Calculated properties

r2SCAN predicts that InCdZr2 (space group Cmmm, no. 65) has a volume of 21.6 Å³ per atom.